DFT results

Cs$_{2}$Rb$_{2}$BeSb$_{2}$ (space group R$\bar{3}$m, No. 166) | r2SCAN+SOC | spin-orbit-induced spin splitting in the valence band 0.00 meV | valence-band spin-splitting coefficient α 0.00 eV Å | SOC-induced conduction-band spin splitting 0.00 meV | k-linear conduction-band spin-splitting coefficient 0.00 eV Å
Na$_{2}$Ga$_{2}$Te$_{3}$ (space group C2/m, No. 12) | r2SCAN+SOC | spin-orbit-induced spin splitting in the valence band 0.00 meV | valence-band spin-splitting coefficient α 0.00 eV Å | SOC-induced conduction-band spin splitting 0.00 meV | k-linear conduction-band spin-splitting coefficient 0.00 eV Å
AlNb(PO$_{4}$)$_{2}$(SO$_{4}$) (space group Cc, No. 9) | r2SCAN+SOC | spin-orbit-induced spin splitting in the valence band 0.00 meV | SOC-induced conduction-band spin splitting 0.00 meV
PaOSeCl (space group R3m, No. 160) | r2SCAN+SOC | spin-orbit-induced spin splitting in the valence band 0.00 meV | SOC-induced conduction-band spin splitting 220 meV